Computed values

[HSE06] indium monosulfide (Pnnm), [001] axis strained uniaxially by +1.5%: longest In–X distance (X = first-shell neighbor) = 2.804 angstrom, average lateral strain = -0.541 %